DFT results

- CuRh2V (Pmmn): r²SCAN interband part of Im ε(ω) at a photon energy of 3 eV 25, interband part of Im ε(ω) at a photon energy of 5 eV 7.3
- CuIr2La2Si3 (Amm2): r²SCAN interband part of Im ε(ω) at a photon energy of 3 eV 13, interband part of Im ε(ω) at a photon energy of 5 eV 10
- GaVNbC (P-3m1): r²SCAN interband part of Im ε(ω) at a photon energy of 0.5 eV 42, interband part of Im ε(ω) at a photon energy of 0.75 eV 25, interband part of Im ε(ω) at a photon energy of 1 eV 31, interband part of Im ε(ω) at a photon energy of 1.25 eV 27, interband part of Im ε(ω) at a photon energy of 1.5 eV 21, interband part of Im ε(ω) at a photon energy of 2 eV 20
- PdCuTe2 (C2/m): r²SCAN interband part of Im ε(ω) at a photon energy of 3 eV 6.0, interband part of Im ε(ω) at a photon energy of 5 eV 7.6
- Zn3MgSc5 (P63/mcm): r²SCAN interband part of Im ε(ω) at a photon energy of 0.5 eV 68, interband part of Im ε(ω) at a photon energy of 0.75 eV 53, interband part of Im ε(ω) at a photon energy of 1 eV 42, interband part of Im ε(ω) at a photon energy of 1.25 eV 21, interband part of Im ε(ω) at a photon energy of 1.5 eV 15, interband part of Im ε(ω) at a photon energy of 2 eV 12
- CuNiY2C (P4/mmm): r²SCAN interband part of Im ε(ω) at a photon energy of 3 eV 8.9, interband part of Im ε(ω) at a photon energy of 5 eV 6.5
- AlIn4Mg5 (P4/mmm): r²SCAN interband part of Im ε(ω) at a photon energy of 0.5 eV 161, interband part of Im ε(ω) at a photon energy of 0.75 eV 48, interband part of Im ε(ω) at a photon energy of 1 eV 18, interband part of Im ε(ω) at a photon energy of 1.25 eV 8.6, interband part of Im ε(ω) at a photon energy of 1.5 eV 5.0, interband part of Im ε(ω) at a photon energy of 2 eV 29
- BiPd15Y4 (P4/mmm): r²SCAN interband part of Im ε(ω) at a photon energy of 0.5 eV 40, interband part of Im ε(ω) at a photon energy of 0.75 eV 31, interband part of Im ε(ω) at a photon energy of 1 eV 21, interband part of Im ε(ω) at a photon energy of 1.25 eV 16, interband part of Im ε(ω) at a photon energy of 1.5 eV 16, interband part of Im ε(ω) at a photon energy of 2 eV 19
- PtRhRuMo (Pmmm): r²SCAN interband part of Im ε(ω) at a photon energy of 0.5 eV 85, interband part of Im ε(ω) at a photon energy of 0.75 eV 76, interband part of Im ε(ω) at a photon energy of 1 eV 80, interband part of Im ε(ω) at a photon energy of 1.25 eV 62, interband part of Im ε(ω) at a photon energy of 1.5 eV 56, interband part of Im ε(ω) at a photon energy of 2 eV 48
- GaAg3Ba (Imma): r²SCAN interband part of Im ε(ω) at a photon energy of 3 eV 7.5, interband part of Im ε(ω) at a photon energy of 5 eV 4.0
- Fe3Co (Cmmm): r²SCAN interband part of Im ε(ω) at a photon energy of 3 eV 15, interband part of Im ε(ω) at a photon energy of 5 eV 5.8
- Cu3WSe4 (P-43m): r²SCAN interband part of Im ε(ω) at a photon energy of 0.5 eV 8.4, interband part of Im ε(ω) at a photon energy of 0.75 eV 1.5, interband part of Im ε(ω) at a photon energy of 1 eV 0.99, interband part of Im ε(ω) at a photon energy of 1.25 eV 0.09, interband part of Im ε(ω) at a photon energy of 1.5 eV 0.01, interband part of Im ε(ω) at a photon energy of 2 eV 3.6
- Zr8Sb (I4/mmm): r²SCAN interband part of Im ε(ω) at a photon energy of 3 eV 17, interband part of Im ε(ω) at a photon energy of 5 eV 7.5
- Y3Zr2N4 (P-3m1): r2SCAN+rVV10 interband part of Im ε(ω) at a photon energy of 0.5 eV 43, interband part of Im ε(ω) at a photon energy of 0.75 eV 42, interband part of Im ε(ω) at a photon energy of 1 eV 29, interband part of Im ε(ω) at a photon energy of 1.25 eV 29, interband part of Im ε(ω) at a photon energy of 1.5 eV 18, interband part of Im ε(ω) at a photon energy of 2 eV 9.6
- Sc3Te2S2 (C2/m): r²SCAN interband part of Im ε(ω) at a photon energy of 0.5 eV 11, interband part of Im ε(ω) at a photon energy of 0.75 eV 5.0, interband part of Im ε(ω) at a photon energy of 1 eV 3.8, interband part of Im ε(ω) at a photon energy of 1.25 eV 4.2, interband part of Im ε(ω) at a photon energy of 1.5 eV 3.3, interband part of Im ε(ω) at a photon energy of 2 eV 6.4
- Y3Rh9Sn3Si2 (P-62m): r²SCAN interband part of Im ε(ω) at a photon energy of 0.5 eV 55, interband part of Im ε(ω) at a photon energy of 0.75 eV 38, interband part of Im ε(ω) at a photon energy of 1 eV 46, interband part of Im ε(ω) at a photon energy of 1.25 eV 36, interband part of Im ε(ω) at a photon energy of 1.5 eV 25, interband part of Im ε(ω) at a photon energy of 2 eV 20
- Mn2Ni3Si (P63/mmc): r²SCAN interband part of Im ε(ω) at a photon energy of 3 eV 14, interband part of Im ε(ω) at a photon energy of 5 eV 6.3
- RhLa2N3 (Immm): r²SCAN interband part of Im ε(ω) at a photon energy of 3 eV 7.0, interband part of Im ε(ω) at a photon energy of 5 eV 10
- Zr3Te (P21/m): r²SCAN interband part of Im ε(ω) at a photon energy of 0.5 eV 62, interband part of Im ε(ω) at a photon energy of 0.75 eV 48, interband part of Im ε(ω) at a photon energy of 1 eV 34, interband part of Im ε(ω) at a photon energy of 1.25 eV 28, interband part of Im ε(ω) at a photon energy of 1.5 eV 24, interband part of Im ε(ω) at a photon energy of 2 eV 21
- Sr2Ag3Ga (Fmmm): r²SCAN interband part of Im ε(ω) at a photon energy of 3 eV 3.9, interband part of Im ε(ω) at a photon energy of 5 eV 3.8
- AuCu2Sc3 (P4/mmm): r²SCAN interband part of Im ε(ω) at a photon energy of 3 eV 7.9, interband part of Im ε(ω) at a photon energy of 5 eV 9.2
- Y6NiAl2 (P-62m): r²SCAN interband part of Im ε(ω) at a photon energy of 3 eV 9.7, interband part of Im ε(ω) at a photon energy of 5 eV 6.7
- Ta4Rh5Ga (Pmmm): r²SCAN interband part of Im ε(ω) at a photon energy of 0.5 eV 73, interband part of Im ε(ω) at a photon energy of 0.75 eV 47, interband part of Im ε(ω) at a photon energy of 1 eV 33, interband part of Im ε(ω) at a photon energy of 1.25 eV 23, interband part of Im ε(ω) at a photon energy of 1.5 eV 23, interband part of Im ε(ω) at a photon energy of 2 eV 24
- D019 PtCo3: r²SCAN interband part of Im ε(ω) at a photon energy of 3 eV 14, interband part of Im ε(ω) at a photon energy of 5 eV 7.1
- Mo2VB4 (Immm): r²SCAN interband part of Im ε(ω) at a photon energy of 3 eV 12, interband part of Im ε(ω) at a photon energy of 5 eV 13
- MgHf2Zr6 (P-6m2): r²SCAN interband part of Im ε(ω) at a photon energy of 0.5 eV 49, interband part of Im ε(ω) at a photon energy of 0.75 eV 60, interband part of Im ε(ω) at a photon energy of 1 eV 60, interband part of Im ε(ω) at a photon energy of 1.25 eV 42, interband part of Im ε(ω) at a photon energy of 1.5 eV 33, interband part of Im ε(ω) at a photon energy of 2 eV 19
- Sc2Zr3Rh2 (C2/m): r²SCAN interband part of Im ε(ω) at a photon energy of 3 eV 14, interband part of Im ε(ω) at a photon energy of 5 eV 8.1
- Ga3Ag2 (C2/c): r²SCAN interband part of Im ε(ω) at a photon energy of 3 eV 10, interband part of Im ε(ω) at a photon energy of 5 eV 3.5
- In3Ca7N2 (Cmmm): r²SCAN interband part of Im ε(ω) at a photon energy of 0.5 eV 5.1, interband part of Im ε(ω) at a photon energy of 0.75 eV 5.7, interband part of Im ε(ω) at a photon energy of 1 eV 6.8, interband part of Im ε(ω) at a photon energy of 1.25 eV 5.5, interband part of Im ε(ω) at a photon energy of 1.5 eV 9.1, interband part of Im ε(ω) at a photon energy of 2 eV 9.8
- InPdMgSc (F-43m): r²SCAN interband part of Im ε(ω) at a photon energy of 0.5 eV 0.69, interband part of Im ε(ω) at a photon energy of 0.75 eV 1.2, interband part of Im ε(ω) at a photon energy of 1 eV 23, interband part of Im ε(ω) at a photon energy of 1.25 eV 23, interband part of Im ε(ω) at a photon energy of 1.5 eV 32, interband part of Im ε(ω) at a photon energy of 2 eV 20
- Ir4Mg7La3 (C2/m): r²SCAN interband part of Im ε(ω) at a photon energy of 0.5 eV 84, interband part of Im ε(ω) at a photon energy of 0.75 eV 55, interband part of Im ε(ω) at a photon energy of 1 eV 40, interband part of Im ε(ω) at a photon energy of 1.25 eV 29, interband part of Im ε(ω) at a photon energy of 1.5 eV 25, interband part of Im ε(ω) at a photon energy of 2 eV 20
- AlGa5Y2 (I4/mmm): r²SCAN interband part of Im ε(ω) at a photon energy of 0.5 eV 48, interband part of Im ε(ω) at a photon energy of 0.75 eV 18, interband part of Im ε(ω) at a photon energy of 1 eV 15, interband part of Im ε(ω) at a photon energy of 1.25 eV 29, interband part of Im ε(ω) at a photon energy of 1.5 eV 46, interband part of Im ε(ω) at a photon energy of 2 eV 35